Calculated properties

[r²SCAN+rVV10] amorphous S76Sb19Se5: density = 3.114 g/cc, average bond length = 2.318 Å
[r²SCAN+rVV10] Li4ZnP2 [I2_12_12_1]: density = 2.59 g/cc, ΔE vs. competing phases = 24 meV per atom, cohesion energy = 2.88 eV per atom
[PBEsol] Nb3Ru4Ti [I4/mmm]: density = 10.01 g/cc, average nearest-neighbour interatomic distance = 2.672 Å, cell parameter a = 4.301 Å, lattice constant c = 13.11 Å, average distance from the Ti site to its 14 nearest neighbors = 2.845 Å
[r²SCAN+rVV10] Sr3SnO [R-3m]: density = 4.84 g/cc, ΔE vs. competing phases = 21 meV per atom, cohesion energy = 4.15 eV per atom [experimental value: Sr3SnO (perovskite type, Pm-3m): density = 4.78 g/cm³]
[r2SCAN] MnCo2As [Cmcm]: density = 7.78 g/cc, ΔE vs. competing phases = 44 meV per atom, cohesion energy = 4.09 eV per atom, DOS at E_F = 0.59 per eV per atom
[r2SCAN] Ho2In3 [P4/m]: density = 8.80 g/cc, ΔE vs. competing phases = 38 meV per atom, DOS at E_F = 0.54 per eV per atom
[r2SCAN] Zr3Fe2Co [P4/mmm]: density = 7.47 g/cc
[r²SCAN+rVV10] Cu2Hg2SnSe5 [P4/mmm]: density = 7.48 g/cc, ΔE vs. competing phases = 156 meV per atom, cohesion energy = 2.83 eV per atom, DOS at E_F = 0.37 per eV per atom
[HSE06] ZnCd3STe3 [P3m1]: density = 5.411 g/cc, average nearest-neighbour interatomic distance = 2.689 Å, cell parameter a = 4.443 Å, lattice constant c = 14.68 Å, average distance from the Zn site to its 4 nearest neighbors = 2.630 Å
[r²SCAN+U] V6Si4O17 [P1]: density = 3.52 g/cc, ΔE vs. competing phases = 21 meV per atom
[r2SCAN] amorphous Al10Co74Si5Zr11 (remark: a learned potential made the glass): density = 7.70 g/cc
[r2SCAN] Fe2CoGe [P4/mmm]: density = 8.27 g/cc, cohesion energy = 4.53 eV per atom, DOS at E_F = 0.619 per eV per atom